First-principles data

Y₂TeO₆ in P2₁/c, temp. 300 K | DFT (r2SCAN) | a-axis lattice thermal conductivity of a single 100 nm grain: 3.6 W/(m K) | lattice contribution to the thermal conductivity along b within one grain of size 100 nm: 3.1 W/(m K) | grain-interior phonon thermal conductivity parallel to c at 100 nm grain size: 2.0 W/(m K)
SrYAgTe3 in P21/m, at 300 K | r²SCAN+rVV10 | a-axis lattice thermal conductivity of a single 100 nm grain: 0.91 W/(m K) | lattice contribution to the thermal conductivity along b within one grain of size 100 nm: 1.7 W/(m K) | grain-interior phonon thermal conductivity parallel to c at 100 nm grain size: 0.59 W/(m K)
GaAl₂P₃ in Cc, temp. 600 K | DFT (r2SCAN) | a-axis lattice thermal conductivity of a single 100 nm grain: 7.5 W/(m K) | lattice contribution to the thermal conductivity along b within one grain of size 100 nm: 6.6 W/(m K) | grain-interior phonon thermal conductivity parallel to c at 100 nm grain size: 7.9 W/(m K)
ZnNiP₂O₇ in P1̄, temp. 600 K | r²SCAN+U | a-axis lattice thermal conductivity of a single 100 nm grain: 2.3 W/(m K) | lattice contribution to the thermal conductivity along b within one grain of size 100 nm: 2.2 W/(m K) | grain-interior phonon thermal conductivity parallel to c at 100 nm grain size: 1.6 W/(m K)
Cu₂HfTe₂Se in C2/m, temp. 600 K | DFT (r2SCAN) | a-axis lattice thermal conductivity of a single 100 nm grain: 0.73 W/(m K) | lattice contribution to the thermal conductivity along b within one grain of size 100 nm: 1.3 W/(m K) | grain-interior phonon thermal conductivity parallel to c at 100 nm grain size: 0.56 W/(m K)
gamma′-vanadium pentoxide, temp. 300 K | DFT (r2SCAN) | a-axis lattice thermal conductivity of a single 100 nm grain: 1.2 W/(m K) | lattice contribution to the thermal conductivity along b within one grain of size 100 nm: 3.1 W/(m K) | grain-interior phonon thermal conductivity parallel to c at 100 nm grain size: 1.5 W/(m K)
La₂ThS₅ in Pnma, temp. 600 K | DFT (r2SCAN) | a-axis lattice thermal conductivity of a single 100 nm grain: 0.94 W/(m K) | lattice contribution to the thermal conductivity along b within one grain of size 100 nm: 1.2 W/(m K) | grain-interior phonon thermal conductivity parallel to c at 100 nm grain size: 1.1 W/(m K)
AuAsO2 in C2, at 300 K | r²SCAN+rVV10 | a-axis lattice thermal conductivity of a single 100 nm grain: 3.0 W/(m K) | lattice contribution to the thermal conductivity along b within one grain of size 100 nm: 1.5 W/(m K) | grain-interior phonon thermal conductivity parallel to c at 100 nm grain size: 1.0 W/(m K)
SrLaMo₂O₈ in I4̄, temp. 300 K | r²SCAN+U | a-axis lattice thermal conductivity of a single 100 nm grain: 2.5 W/(m K) | lattice contribution to the thermal conductivity along b within one grain of size 100 nm: 2.5 W/(m K) | grain-interior phonon thermal conductivity parallel to c at 100 nm grain size: 2.1 W/(m K)
BiSbTe in Pnma, temp. 300 K | r²SCAN+rVV10 | a-axis lattice thermal conductivity of a single 100 nm grain: 0.74 W/(m K) | lattice contribution to the thermal conductivity along b within one grain of size 100 nm: 1.7 W/(m K) | grain-interior phonon thermal conductivity parallel to c at 100 nm grain size: 0.40 W/(m K)
CoB₂O₄ (cobalt metaborate) in C2/c, temp. 600 K | r²SCAN+U | a-axis lattice thermal conductivity of a single 100 nm grain: 4.5 W/(m K) | lattice contribution to the thermal conductivity along b within one grain of size 100 nm: 6.2 W/(m K) | grain-interior phonon thermal conductivity parallel to c at 100 nm grain size: 8.9 W/(m K)
EuSnTeO₆ in P312, temp. 600 K | DFT (r2SCAN) | a-axis lattice thermal conductivity of a single 100 nm grain: 2.7 W/(m K) | lattice contribution to the thermal conductivity along b within one grain of size 100 nm: 2.7 W/(m K) | grain-interior phonon thermal conductivity parallel to c at 100 nm grain size: 1.5 W/(m K)